silver monoxide(100) slab (Pm-3n, No. 223) | DFT (r2SCAN) | surface energy per unit area 0.7 J m-2
FeCo<sub>2</sub>B (Pnma, No. 62) | DFT (r2SCAN) | avg. Bader charge (Fe) 0.54 e | avg. Bader charge (Co) 0.04 e | avg. Bader charge (B) -0.62 e
Bi<sub>3</sub>SiS<sub>6</sub> (Cmc2<sub>1</sub>, No. 36) | r2SCAN+rVV10 | electric field gradient V<sub>zz</sub> at Si -1.54 ×10²¹ V/m² | electric field gradient asymmetry η at the silicon nucleus 0.10
MgHfRuPt (F-43m, No. 216) | PET-MAD-S 1.6 (machine-learned potential) | formation energy -0.8 eV/atom
TiGeO<sub>4</sub> (P2<sub>1</sub>/c, No. 14) | DFT (r2SCAN) | electronic part of the relative permittivity (ε<sub>el</sub>) 5.56 | lattice contribution to the static dielectric constant 125 | refractive index (RI) 2.36 | linear birefringence 0.162 | normal-incidence reflectivity from ε<sub>∞</sub> 0.164 | α<sub>el</sub> 8.52 Å³ per formula unit
CaLi<sub>4</sub>Sb<sub>2</sub> (R-3m, No. 166) | DFT-PBEsol | ρ 3.488 g/cm^3 | avg. NN distance r<sub>NN</sub> 2.798 angstrom | lattice parameter along the a axis 4.629 angstrom | c-axis lattice parameter 23.96 angstrom | mean distance d<sub>avg</sub> of the 10 nearest atoms from the Sb site 2.968 angstrom
Na<sub>2</sub>ZnBe<sub>2</sub>O<sub>4</sub> (C2/m, No. 12) | DFT (r2SCAN) | d<sub>NN</sub>(Be–O) 1.59 angstrom | d<sub>NN</sub>(Zn–O) 2.03 angstrom | d<sub>NN</sub>(Na–O) 2.42 angstrom
rock-salt NbN (100)/SrTl (100) stack | r2SCAN+rVV10 | work of separation per unit area 1.25 J m-2 | minimum distance across the interface d<sub>min</sub> 2.63 angstrom | junction contact potential -0.956 eV